Ga₃AlN₃As [No. 6], -2.4% (001) biaxial strain; r2SCAN; mean atomic volume: 13 Å³/atom
WSi₂N₄ [No. 160], (112̄0) face; r2SCAN+rVV10; surface formation energy: 3.6 J/m²
Na₃Li₃As₂ [No. 164]; r2SCAN; κ_lat along the a axis at 300 K from the phonon Boltzmann equation in r2SCAN: 1.99 W m⁻¹ K⁻¹; b-axis lattice thermal conductivity at 300 K from the Boltzmann transport equation with r2SCAN: 1.99 W m⁻¹ K⁻¹; κL along c at 300 K (r2SCAN-BTE): 1.37 W m⁻¹ K⁻¹; mean free path above which phonons carry half of the heat at 300 K (Boltzmann transport, r²SCAN): 10.6 nm; isotope-pure κph at T = 300 K, averaged over directions (BTE, r2SCAN): 1.80 W m⁻¹ K⁻¹; proportion of heat-carrying phonon scattering due to four-phonon interactions in an r2SCAN BTE calculation at 300 K: 12.0 %
Cs₂UI₅Cl [No. 107]; r2SCAN+U; ΔE_hull: 5 meV atom⁻¹; D_calc: 4.59 g/cm3
Ti2NbBi [P42/mmc], wavelength: 633, thickness: 10; PBEsol, for the best-conducting or the mean polarisation (remark: above a zero of ε1 at 1.13 eV that is too damped to count); ħω_p of the lowest plasmon (most conductive polarisation or polarisation average): 17.80 eV
K₂NbSbO₆ [No. 225]; PBEsol; mean atomic volume: 13 Å³/atom
thiospinel NiFe₂S₄; r2SCAN; electric field gradient Vzz at S: -0.96 ×10²¹ V/m²; electric field gradient asymmetry η at the sulfur nucleus: 0.27; magnitude of the S quadrupole coupling constant: 1.60 MHz; highest S NQR frequency: 0.811 MHz
La₂Ir₂Ga [No. 64], (010) face; r2SCAN; surface formation energy: 1.0 J/m²
C₂₅H₂₈N₂O₁₂S₂ [No. 1]; r2SCAN+rVV10; ΔE_hull: 206 meV atom⁻¹; cohesive energy (E_coh): 4.85 eV atom⁻¹; D_calc: 1.55 g/cm3
HfPd₆Cu₅ [No. 65]; r2SCAN; resistivity–mean free path product along the worst axis: 17.9 ×10⁻¹⁶ Ω m²
Y3Au4Ge2Si2 [Immm]; r2SCAN; CIELAB lightness L*: 76; CIELAB a*: 0.00; CIE b*: 1; C*: 1
Y₂MgZrO [No. 123]; r2SCAN; unscreened Drude plasma energy: 3.85 eV; energy of the lowest-lying plasmon: 8.14 eV; solar-weighted absorptance of an optically thick sample: 47 %; daylight transmission at 10 nm thickness: 25 %; hyperbolic bandwidth: 0.00 eV; mean interband ε″ (800–2500 nm): 22
HfSiO4 [I41/amd], N on O's site; HSE06 (remark: N_O(+5) may not be converged; the host may rearrange around N_O(+5)); metastable (4+/5+) CTL above the VBM: 0.95 eV; metastable (4+/5+) CTL below the CBM: 6.29 eV
MgIn₂Te₄ [No. 82], hole transport; HSE06 + SOC; maximum PF/τ at 300 K: 6.8 ×10¹⁰ W/(m K² s); maximum PF/τ at 600 K: 20 ×10¹⁰ W/(m K² s); maximum PF/τ at 900 K: 35 ×10¹⁰ W/(m K² s)
Mn3Ir [P4/mmm]; r2SCAN; E_f: -0.3 eV atom⁻¹
CuScTe2 [C2/m]; r2SCAN+rVV10; vibrational Helmholtz energy A_vib at 50 K: 23 meV atom⁻¹; vibrational Helmholtz energy A_vib at 100 K: 17 meV atom⁻¹; vibrational Helmholtz energy A_vib at 200 K: -7 meV atom⁻¹; vibrational Helmholtz energy A_vib at 298 K: -43 meV atom⁻¹; vibrational Helmholtz energy A_vib at 600 K: -198 meV atom⁻¹; vibrational Helmholtz energy A_vib at 1000 K: -463 meV atom⁻¹